We ran r2SCAN on a (211)-oriented surface of Cu1 Mn1 [P4/mmm, No. 123] and found that its work function is 4.07 eV.
We ran r2SCAN on a (103)-oriented surface of As2 K1 La2 O5 Ru2 Sc2 [I4/mmm, No. 139] and found that its work function is 2.70 eV.
When a (111)-oriented surface of Co2 Zn1 Zr2 [P4/mbm, No. 127] is calculated with r2SCAN, the work function is 3.87 eV.
When a (101)-oriented surface of Al1 Nb5 Sn2 [I4/mcm, No. 140] (outermost layer Nb, subsurface Sn) is calculated with r2SCAN, the work function is 4.09 eV.
We ran PBEsol on a (211)-oriented surface of Ni8 Sn1 [I4/mmm, No. 139] and found that its work function is 4.60 eV.
We ran r2SCAN on the (101) surface of V7Sn [I4/mmm] (ending in half a plane of Sn over V) and found that its work function is 4.31 eV.
We ran r2SCAN on a (110)-oriented surface of Cu2 In1 Tm2 [P4/mbm, No. 127] (outermost layer half a plane of Tm, subsurface Cu) and found that its work function is 3.72 eV.
When the (001) surface of BaAg2Ge2 [I4/mmm] (ending in Ge over 2 Ag) is calculated with r2SCAN, the work function is 4.54 eV.
We ran r2SCAN on a (131)-oriented surface of Al1 Co4 La1 [Cmmm, No. 65] and found that its work function is 3.58 eV.
We ran r2SCAN on a Vac_Hf^0 center (site 2 of 2) in a sheet of Hf2 S4 Se2 Zr1 (calculated in a cell of 36 atoms) and found that its work function is 6.58 eV.
When a (010)-oriented surface of Ge1 Ir1 [Pnma, No. 62] is calculated with r2SCAN, the work function is 4.82 eV.
When a (011)-oriented surface of Nb1 Pd2 [Immm, No. 71] (outermost layer Pd, subsurface Nb) is calculated with r2SCAN, the work function is 4.78 eV.
We ran optPBE-vdW on a (110)-cut slab of Al3 Au1 Ru2 (approximately 11 Å thick, indexed in the ordered unit cell, with Ga on the outermost Al sites) and found that its work function is 4.85 eV.
We ran r2SCAN on the (110) surface of ScV2Ga4 [I4/mmm] (ending in ScGa2 over Ga) and found that its work function is 4.09 eV.
When a (100)-oriented surface of Fe1 Ni3 [P4/nmm, No. 129] (t_film = 3.7 Å) is calculated with r²SCAN+rVV10, the work function is 4.19 eV.
When a (0001)-oriented surface of Ga2 Pu1 [P6/mmm, No. 191] (outermost layer 2 Ga, subsurface Pu) is calculated with r2SCAN, the work function is 4.19 eV.
When a (001)-oriented surface of Au5 Ga1 Mg1 [P4/mmm, No. 123] (outermost layer Ga, subsurface 2 Au) is calculated with r2SCAN, the work function is 4.41 eV.
We ran r2SCAN on a (104)-oriented surface of Fe3 Ti5 [P4/mmm, No. 123] and found that its work function is 4.44 eV.
When a (10-12)-oriented surface of Ag1 Pd1 [P63/mmc, No. 194] is calculated with r2SCAN, the work function is 4.75 eV.
We ran r2SCAN on a (001)-oriented surface of Bi2 F2 O1 Sr2 Ti2 [I4/mmm, No. 139] (outermost layer half a plane of Sr, subsurface 2 F) and found that its work function is 2.12 eV.
When the (110) surface of Au3Sn2Sb2 [C2/m] (12.1 Å film) is calculated with BLYP, the work function is 4.15 eV.
When a (301)-oriented surface of Sc6 Se1 Te2 [Pnma, No. 62] is calculated with r²SCAN+rVV10, the work function is 3.59 eV.
We ran r2SCAN on the (10-3) surface of TmZrGa4 [C2/m] and found that its work function is 4.09 eV.
When a (221)-oriented surface of Mo3 W1 [Fm-3m, No. 225] is calculated with LDA, the work function is 4.38 eV.